First-principles data

[WC] Br4Cu5F (I4/mmm): cell volume V (Z = 2) = 366.8 Å³
[r²SCAN] CHf4O (P21/c): volume of the unit cell (Z = 2) = 188.5 Å³
[HSE06+D3] F4Ge (I-43m) (remark: doubtful: two programs disagree under rev-vdW-DF2): cell volume V = 163.9 Å³, number of formula units Z = 2
[r²SCAN] AlB2Be (R3m): unit cell volume (hexagonal axes, 12 atoms) = 118.4 Å³
[r²SCAN] Al2Ga (P-6m2): unit cell volume (Z = 2) = 97.92 Å³
[HSE06] AlCu6Mo (P4/mmm): volume of the unit cell (Z = 1) = 102.6 Å³
[r²SCAN] Ir3Zn (Imm2): unit cell volume (8 atoms) = 112.2 Å³
[r2SCAN+U] F14Fe5 (C2): unit cell volume = 550.2 Å³, number of atoms in the cell = 38
[r2SCANh] LiInW2O8 (P2): volume of the unit cell (12 atoms) = 138.0 Å³, volume per atom = 11.50 Å³
[r²SCAN] Cu2S2Se2SiZn (Fmm2): unit cell volume (32 atoms) = 622.1 Å³
[LDA] TlSe-type InGaSe2 (I4/mcm): unit-cell volume = 381.4 Å³, number of atoms in the cell = 16, volume per atom = 23.84 Å³
[r²SCAN] GaInN8Sc6 (C2): unit cell volume = 364.8 Å³, number of formula units Z = 2
[PET-MAD-S 1.6+D3(BJ) (machine-learned potential)] Ga4SSe2Te (P3m1): volume of the conventional unit cell (8 atoms) = 199.6 Å³
[r²SCAN] MoRhIr4 (Cmmm): cell volume (Z = 2) = 171.4 Å³, volume per atom = 14.28 Å³
[r²SCAN] NbO3Sr (Cmcm): volume of the unit cell (20 atoms) = 272.0 Å³
[PET-OMat-S (machine-learned potential)] Mg3RuC4 (Immm): unit cell volume = 178.9 Å³, number of formula units Z = 2
[PBEsol] Fe6PtNi2 (C2/m): volume of the unit cell = 208.4 Å³, number of atoms in the cell = 18, volume per atom = 11.58 Å³
[TPSS] O4SiTi (Cmmm): cell volume = 111.1 Å³, number of formula units Z = 2
[r²SCAN] Al3In4N2Sb5 (R3m): unit-cell volume (hexagonal axes) = 1123 Å³, number of formula units Z = 3
[PBEsol+U] AgNO4Zn (I-4): volume of the conventional unit cell (Z = 2) = 166.4 Å³, volume per atom = 11.89 Å³
[r²SCAN] Au4InSb3 (Cmmm): unit cell volume = 368.6 Å³, number of atoms in the cell = 16, volume per atom = 23.04 Å³
[PBEsol] CsCl-type InSb (Pm-3m): conventional cell volume = 51.94 Å³, number of atoms in the cell = 2
[PBEsol] NaNbO3 (Amm2): conventional cell volume (Z = 2) = 123.6 Å³
[PBEsol] AlCZr3 (Pm-3m): cell volume = 90.17 Å³, number of formula units Z = 1, volume per atom = 18.03 Å³
[PBEsol] LiF2H (R-3m): unit cell volume (hexagonal axes) = 100.9 Å³, number of atoms in the cell = 12
[PBE] Ga2NP (P3m1): unit-cell volume = 64.56 Å³, number of formula units Z = 1
[HSE06] BiO2Th2 (I4/mmm): volume of the conventional unit cell (Z = 2) = 208.8 Å³
[MACE-MPA-0 (machine-learned potential)] 2H-CuAlO2 (P63/mmc): unit-cell volume (8 atoms) = 82.54 Å³, volume per atom = 10.32 Å³
[r2SCAN+U] kusachiite (Bi2CuO4): volume of the unit cell = 423.1 Å³, number of atoms in the cell = 28, volume per atom = 15.11 Å³
[r²SCAN] Hf3TiO8 (P-43m): cell volume V = 128.6 Å³, number of atoms in the cell = 12, volume per atom = 10.72 Å³
[PBEsol] CdZn3Se4 (I-42m): cell volume = 379.9 Å³, number of atoms in the cell = 16
[Stillinger-Weber (force field)] Hg4Se2Te5Zn3 (R3m): conventional cell volume (hexagonal axes, Z = 3) = 1243 Å³